DFT results

formula  symmetry  system  method  remark  result
orthorhombic La$_3$ZrN$_4$  Cmmm  -  r²SCAN  -  ω$_p$ 4.08 eV; rms Fermi velocity ⟨v_F²⟩^(1/2) 7.45 ×10⁵ m/s; resistivity–mean free path product (ρλ) 22.1 ×10⁻¹⁶ Ω m²; ħω_p,min 3.84 eV; Drude plasma energy (maximum over directions) 4.21 eV; product of bulk resistivity and mean free path (ρ$_{0λ}$) along the optimal axis 21.3 ×10⁻¹⁶ Ω m²
BaZr4(AsO4)6  R-3  -  r²SCAN  -  hole effective mass in the ab plane 30 mₑ; m*$_h$,∥c 22 mₑ
triclinic Pd$_2$Au$_{13}$  P$\bar{1}$  -  r²SCAN  -  average Bader charge of Pd 0.08 e; average Bader charge of Au -0.01 e
W0.625Cr0.375Te2  P63/mmc  random alloy  r2SCAN+rVV10  -  mixing energy 30.0 meV atom⁻¹; interaction parameter Ω 0.384 eV per shared site; spin magnetisation per atom 0.00 Bohr magnetons per atom; density ρ 8.32 g/cc; excess volume over the linear Vegard interpolation between end members 0.1 %
P63/mmc Ti(0001) on P3121 AlPO4(0001)  -  -  r2SCAN+rVV10 with HSE06 band edges  this method failed a lab check: a barrier's change between two metals on one substrate  Schottky barrier Φ$_n$ 2.37 eV; Schottky barrier Φ$_p$ 5.47 eV
BiGe4Te5  Immm  -  r2SCAN+rVV10  -  per-atom electron population of the occupied Ge(4p) states 2.2; per-atom electron population of the occupied Te(5s) states 1.8; occupied Te 5s band centre relative to E$_F$ -11.89 eV; per-atom electron population of the occupied Te(5p) states 4.1; occupied Te 5p band centre relative to E$_F$ -3.53 eV
monoclinic La$_6$CN$_3$F$_2$  C2/m  -  r²SCAN  -  average Bader charge of La 1.57 e; average Bader charge of C -2.08 e; average Bader charge of N -1.85 e; average Bader charge of F -0.90 e
monoclinic MgCu$_2$SiSSe$_3$  Cm  -1.6% biaxial strain in the (001) plane  r²SCAN  -  mean atomic volume 20.8 Å³ per atom
hexagonal Mg$_4$RhPtSi$_2$  P$\bar{6}$m2  -  r²SCAN  -  ω$_p$ 4.82 eV; rms Fermi velocity ⟨v_F²⟩^(1/2) 9.54 ×10⁵ m/s; resistivity–mean free path product (ρλ) 20.9 ×10⁻¹⁶ Ω m²; ħω_p,min 0.94 eV; Drude plasma energy (maximum over directions) 5.87 eV; product of bulk resistivity and mean free path (ρ$_{0λ}$) along the optimal axis 14.2 ×10⁻¹⁶ Ω m²
K3NbSe4  Pnma  As on Se's site, site 4c at 0.48 0.25 0.08, in the growth that favours it most  r2SCAN+rVV10 with HSE06 band edges  further charges may be stable  formation energy E$_f$ of the defect with charge 0 for a Fermi level at the top of the valence band 1.11 eV; formation energy E$_f$ of the defect with charge -1 for a Fermi level at the top of the valence band 2.60 eV
hexagonal TiNiAl  P6$_3$/mmc  -  HISS  -  lowest ω$_{opt}$(Γ) (< 0 if imaginary) -40.60 cm⁻¹
rhombohedral indium monosulfide  R$\bar{3}$m  -  r²SCAN  -  nearest-neighbour bond length d(In–S) 2.66 Å
TaMoCo  Ima2  -  r²SCAN  -  net spin moment 0.00 Bohr magnetons per atom
glassy Ga$_{30}$Si$_{15}$Se$_{55}$  -  -  r2SCAN with HSE06's shift  a learned potential made the glass  index of refraction at 1550 nm 2.624
triclinic Al$_2$CrS$_4$  P$\bar{1}$  -  r²SCAN  -  Weiss constant θ -213 K
tetragonal ordered Mg$_{0.5}$Zn$_{0.5}$Se  P$\bar{4}$m2  Zn vacancy (V$_{\mathrm{Zn}}$)  HSE06  -  ZPL (e⁻ capture at q = -1) 1.88 eV; relaxation energy for electron capture in charge state -1 0.46 eV; ⟨ħω⟩ (e⁻ capture, initial q = -1) 27 meV; Huang–Rhys factor S (lower bound, electron capture, q = -1) 17.3; classical barrier height E$_b$ for radiationless electron capture at defect charge -1 1.09 eV; PL band maximum ħω_max for radiative capture of a CBM electron in charge state -1 1.42 eV